Simulation summary

Li2WO3(TeO3) (space group P21/c, No. 14); revPBE+D3; unit cell volume: 481.2 Å³; number of atoms in the cell: 40
NbRhAl2 (space group P4/mmm); rev-vdW-DF2; unit cell volume (Z = 1): 60.39 Å³
PbMnO3 (space group Fd-3m); DFT-r2SCAN; volume of the unit cell (80 atoms): 982.4 Å³
Na2YLaTe4 (space group P2/m, No. 10); r2SCAN-L; cell volume: 264.3 Å³; number of formula units Z: 1
Zr2CuSb3 (space group P-4m2, No. 115); SCAN; unit cell volume: 130.4 Å³; number of formula units Z: 1
GeSiO4 (space group P21, No. 4); DFT-PBEsol; unit cell volume: 187.1 Å³; number of atoms in the cell: 12
Zr3CN (space group Imm2, No. 44); PET-OMat-S (machine-learned potential); cell volume V (Z = 2): 152.4 Å³
In2O2ClBr (space group Pmm2, No. 25); MACE-MPA-0+D3(BJ) (machine-learned potential); unit-cell volume: 124.9 Å³; number of formula units Z: 1; volume per atom: 20.82 Å³
MoNb2CN2 (space group I4/mmm); DFT-r2SCAN; cell volume V: 128.9 Å³; number of formula units Z: 2
Ga2PCl (space group P-6m2); rev-vdW-DF2; unit cell volume: 229.7 Å³; number of atoms in the cell: 8; volume per atom: 28.71 Å³
NbCo2Si (space group Fm-3m); DFT-r2SCAN; unit cell volume (16 atoms): 200.8 Å³
CoCuSn2 (space group Pnnm, No. 58); SevenNet-0 (machine-learned potential); cell volume V (8 atoms): 145.4 Å³
bixbyite Al2O3; SevenNet-l3i5 (machine-learned potential); unit cell volume: 723.7 Å³; number of atoms in the cell: 80
GeSi3 (space group R-3m); DFT-r2SCAN; unit cell volume (hexagonal axes): 497.8 Å³; number of atoms in the cell: 24; volume per atom: 20.74 Å³
TiVSi2 (space group Immm); MACE-MPA-0 (machine-learned potential); unit cell volume: 109.5 Å³; number of formula units Z: 2; volume per atom: 13.69 Å³
Ba3La (space group Cmmm, No. 65); r2SCAN+SOC; volume of the conventional unit cell (8 atoms): 443.4 Å³
MgGe2 (space group R-3m, No. 166); r2SCAN+SOC; cell volume V (hexagonal axes): 186.9 Å³; number of formula units Z: 3; volume per atom: 20.76 Å³
NbMo5PtCu (space group Pmm2); optB88-vdW; volume of the conventional unit cell (Z = 1): 125.1 Å³
LiTlO2 (space group P3m1, No. 156); PET-OMAD-S (machine-learned potential); unit cell volume (Z = 1): 51.46 Å³
Ti4AuGaC2 (space group P-6m2); DFT-HSE06; volume of the conventional unit cell (8 atoms): 108.7 Å³
Ca2InAl (space group P4/mmm, No. 123); DFT-r2SCAN; unit-cell volume: 107.9 Å³; number of formula units Z: 1
Ga3AlP3As (space group Cm, No. 8); DFT-PBEsol; unit cell volume: 332.7 Å³; number of formula units Z: 2
Mg12TiV5O18 (space group C2/m, No. 12); r2SCAN+U; unit cell volume (Z = 2): 693.4 Å³
Na3ScCl6 (space group R-3); DFT-r2SCAN; unit cell volume (hexagonal axes): 1525 Å³; number of formula units Z: 6